First-principles data

## BaSr<sub>2</sub>O<sub>3</sub> [P-3m1], conduction electrons
r2SCAN+SOC results
Seebeck coefficient at 600 K (doping 1e+18 per cm³): -616 μV/K
Seebeck coefficient at 600 K (doping 1e+19 per cm³): -418 μV/K
Seebeck coefficient at 600 K (doping 1e+20 per cm³): -226 μV/K
Seebeck coefficient at 600 K (doping 1e+21 per cm³): -74 μV/K

## Bi<sub>2</sub>TeSe<sub>2</sub> [R3m], conduction electrons
HSE06+SOC results
Seebeck coefficient at 600 K (doping 1e+19 per cm³): -128 μV/K
Seebeck coefficient at 600 K (doping 1e+20 per cm³): -81 μV/K

## BiCuSCl<sub>2</sub> [Cmcm], conduction electrons
r2SCAN+SOC results
remark: The undoped crystal's own electrons and holes change the coefficient by 10 μV/K or more up to 10¹⁹ per cm³ at 600 K and up to 10²⁰ at 900 K, and the second set's often at heavier doping and lower temperature too. Those values hang on the gap, and on giving electrons and holes the same relaxation time. r2SCAN usually makes a gap too narrow. HSE06 gives these bands a gap of 1.26 eV
Seebeck coefficient at 600 K (doping 1e+18 per cm³): -241 μV/K
Seebeck coefficient at 600 K (doping 1e+19 per cm³): -372 μV/K
Seebeck coefficient at 600 K (doping 1e+20 per cm³): -232 μV/K
Seebeck coefficient at 600 K (doping 1e+21 per cm³): -70 μV/K

## Sr4Hf3TiO12 [P-1], holes
HSE06+SOC results
Seebeck coefficient at 600 K (doping 1e+18 per cm³): 822 μV/K
Seebeck coefficient at 600 K (doping 1e+19 per cm³): 624 μV/K
Seebeck coefficient at 600 K (doping 1e+20 per cm³): 426 μV/K
Seebeck coefficient at 600 K (doping 1e+21 per cm³): 233 μV/K